Computed values

* Ti2WC2Si (space group P-6m2): r²SCAN+D3(BJ)-ATM conventional cell volume 141.6 Å³, number of formula units Z 2
* InAlO3 (space group #194): PBEsol conventional cell volume 109.3 Å³, number of atoms in the cell 10
* LaYSn2 (space group #6): vdW-DF3-opt1 conventional cell volume (Z = 1) 115.8 Å³, volume per atom 28.95 Å³
* Re4Ir5Zn (space group #187): PBE conventional cell volume 145.5 Å³, number of formula units Z 1